When RbGd₂F₇ (C2/m) is calculated with GGA-PBE, the volume of the unit cell (40 atoms) is 625.6 Å³.